Simulation summary

Calculations on Au2CuO4 [I4_1/a] with HSE06 yield a net magnetic moment of 1.00 μB per formula unit. With r²SCAN+rVV10, we obtain for Ca4GeS3SeTe [P4/nmm] a magnetic moment of 0.00 μB per formula unit. Calculations on Co4GaMn3 [I4_1/amd] with PBEsol (remark: another spin order may be lower) yield a magnetic moment per formula unit of 12.00 μB. Calculations on Cr5Ir [P4/mmm] with AM05 (remark: doubtful: the smearing may have much effect on the result) yield a total spin moment of 0.00 μB per formula unit. Calculations on N3ThTi [Pbam] with r2SCAN yield a magnetic moment per formula unit of 0.00 μB. Calculations on B4Mn2Mo [Immm] with revTPSS yield a magnetic moment of 3.5 μB/formula unit. Calculations on FeRuPt4 [Cmmm] with HSEsol (remark: another spin order may be lower) yield a net magnetic moment per f.u. of 5.10 μ_B. With r2SCAN, we obtain for LaNi4Sn2 [I4/mcm] a magnetic moment per formula unit of 0.00 μB. Calculations on Ni9S4Te2 [P321] with r2SCAN yield a net magnetic moment of 0.00 μB/formula unit. With r2SCAN, we obtain for Er2GeS [I4_1/amd] (remark: 4f moments left out) a magnetic moment of 0.00 μB per formula unit. With PBE, we obtain for K4MnAsCl3 [P4/nmm] a magnetic moment per formula unit of 2.00 μB. With r2SCAN, we obtain for Eu6O12Te [R-3] a magnetic moment of 36.00 μB/formula unit.